DFT results

At the DFT (r2SCAN) level, Mo1 Ta3 Zr2 in No. 166 shows a conventional cell volume (hexagonal axes) of 354.8 Å³ and a number of atoms in the cell of 18.
At the DFT (r2SCAN) level, Ca1 O6 Te1 Zr1 in No. 149 shows a cell volume of 123.4 Å³ and a number of atoms in the cell of 9.
According to r²SCAN+rVV10, Cs2 P2 Pt1 in No. 63 has a volume of the unit cell of 623.6 Å³ and a number of atoms in the cell of 20.
According to DFT (r2SCAN), Sn2Ge3Se4Te in Cm has a volume of the conventional unit cell of 532.8 Å³ and a number of formula units Z of 2.
At the MACE-MPA-0 (machine-learned potential) level, Co1 Si1 in No. 14 shows a cell volume (Z = 4) of 86.00 Å³ and a volume per atom of 10.75 Å³.
According to SevenNet-l3i5+D3(BJ) (machine-learned potential), C24H15AsF6O8S8 in No. 2 has a volume of the unit cell of 714.9 Å³ and a number of formula units Z of 1.
At the rev-vdW-DF2 level, B3 N4 Sb1 in No. 187 shows a conventional cell volume of 90.53 Å³, a number of formula units Z of 1 and a volume per atom of 11.32 Å³.
At the DFT (PBEsol) level, La6 O6 S2 Se1 in No. 162 shows a unit cell volume (Z = 1) of 292.6 Å³.
At the MACE-MPA-0 (machine-learned potential) level, Ba1 Hf1 O6 Sc2 in No. 155 shows a unit cell volume (hexagonal axes, 30 atoms) of 404.7 Å³.
According to DFT (PBEsol), Hg1 Te2 Zn1 in No. 166 has a conventional cell volume (hexagonal axes, 12 atoms) of 298.6 Å³.
At the DFT (r2SCAN) level, K2NbBr2I4 in C2/m shows a conventional cell volume of 679.7 Å³, a number of atoms in the cell of 18 and a volume per atom of 37.76 Å³.
According to r²SCAN+rVV10, Nb3 Si1 Te6 in No. 7 has a cell volume V (Z = 2) of 526.2 Å³ and a volume per atom of 26.31 Å³.